Formula	Symmetry	Method	Result
ScTlS2	P63/mmc, no. 194	PET-OMAD-S (machine-learned potential)	unit-cell volume (Z = 2) 177.2 Å³
MgGa2Te3Se	P1	r2SCAN	unit-cell volume 216.2 Å³; number of formula units Z 1
rhombohedral lanthanum gallate	-	r2SCAN	unit-cell volume (hexagonal axes, 30 atoms) 353.7 Å³
WMo2	Fmmm	LDA	unit-cell volume 182.4 Å³; number of atoms in the cell 12